DFT results

ScPd5S in P4/mmm, #123 by DFT-PBEsol => volume of the conventional unit cell 106.7 Å³, number of formula units Z 1, volume per atom 15.24 Å³
RbCuVN2 in P-4m2, #115 by DFT-PBEsol => unit-cell volume (Z = 1) 79.12 Å³
Sc3Sb2S in P-3m1 by r2SCAN+SOC => unit cell volume (Z = 1) 136.0 Å³
K2Se5 in C2/m by DFT-PBEsol => conventional cell volume (14 atoms) 387.4 Å³
Hg2SeTe in P3m1, #156 by Stillinger-Weber (force field) => unit cell volume 123.4 Å³, number of formula units Z 1
RbBrF6 in R-3m by DFT-r2SCAN => unit cell volume (hexagonal axes, 24 atoms) 397.9 Å³, volume per atom 16.58 Å³
Sc2ZrTe4 in P21/m, #11 by r2SCAN+rVV10 => volume of the conventional unit cell (14 atoms) 390.2 Å³
BaAlSiH in P3m1 by DFT-PBEsol => volume of the conventional unit cell 81.21 Å³, number of formula units Z 1
AlBNP in Pmc21, #26 by DFT-PBEsol => unit cell volume 92.13 Å³, number of atoms in the cell 8
Ca2PdSb2 in C2/m, #12 by r2SCAN+rVV10 => volume of the unit cell 508.8 Å³, number of atoms in the cell 20
Fe2RuPb in Fm-3m, #225 by DFT-PBEsol => cell volume V 232.0 Å³, number of formula units Z 4, volume per atom 14.50 Å³
Sr3Ca5 in I4/mmm, #139 by r2SCAN+D3(BJ) => volume of the unit cell 749.9 Å³, number of formula units Z 2
PON in Fmm2, #42 by r2SCAN+rVV10 => unit cell volume 1108 Å³, number of atoms in the cell 72
Sr4SiI3Br in C2/m by r2SCAN+rVV10 => unit cell volume (36 atoms) 1407 Å³, volume per atom 39.08 Å³
CaCrN2 in I-42d, #122 by DFT-r2SCAN => unit cell volume 209.1 Å³, number of atoms in the cell 16, volume per atom 13.07 Å³
TlCdSbTe3 in Cc by r2SCAN+rVV10 => volume of the conventional unit cell (24 atoms) 782.9 Å³
ZnCdAl4Se8 in C2 by DFT-PBEsol => unit cell volume 683.9 Å³, number of formula units Z 2
ErAu in Pm-3m, #221 by DFT-r2SCAN => cell volume 44.24 Å³, number of formula units Z 1
TiCo2Al in P4/mmm, #123 by MACE-MPA-0 (machine-learned potential) => cell volume V (Z = 1) 49.81 Å³, volume per atom 12.45 Å³
Sn2Sb2Te4S in P-3m1 by HSE06+D3 => unit-cell volume 259.7 Å³, number of formula units Z 1
MgNiGeO4 in Imma, #74 by PBE+U => cell volume V 297.6 Å³, number of formula units Z 4
C7H8Cl3N4ORe in P-1, #2 by r2SCAN+rVV10 => unit cell volume (Z = 2) 566.9 Å³
SnGe2N4 in P21/m, #11 by MACE-MPA-0+D3(BJ) (machine-learned potential) => volume of the conventional unit cell (Z = 2) 193.9 Å³
La8Bi2As3PTe2 in C2/m, #12 by DFT-r2SCAN => conventional cell volume 1032 Å³, number of atoms in the cell 32
Bi4Sb4S6Te5Se in Pm by PBE+D3(BJ) => conventional cell volume 559.3 Å³, number of formula units Z 1
LiCd2Al2 in P4/nmm, #129 by PET-OMAD-S (machine-learned potential) => unit cell volume 209.6 Å³, number of formula units Z 2, volume per atom 20.96 Å³
HgZn3STe3 in Amm2, #38 by DFT-r2SCAN => cell volume (16 atoms) 444.9 Å³, volume per atom 27.80 Å³
LaTmO2Te in I4mm, #107 by DFT-r2SCAN => unit cell volume 202.7 Å³, number of atoms in the cell 10
RuPt in P4/mmm, #123 by DFT-r2SCAN => unit cell volume (Z = 1) 28.79 Å³
TaNb2W4Ru in R-3m, #166 by DFT-r2SCAN => cell volume (hexagonal axes, Z = 3) 391.7 Å³
FeSe2 in C2/m, #12 by DFT-r2SCAN => unit cell volume (18 atoms) 307.3 Å³
ZrGeSiN4 in Pm, #6 by MACE-MPA-0 (machine-learned potential) => unit cell volume (Z = 2) 186.6 Å³